PET-MAD-S 1.6 (machine-learned potential) gives InBSb2 in P3m1, #156 a volume of the conventional unit cell of 102.0 Å³ and a number of atoms in the cell of 4. DFT (PBEsol) gives cubic BaSi2 a cell volume (12 atoms) of 296.4 Å³ and a volume per atom of 24.70 Å³.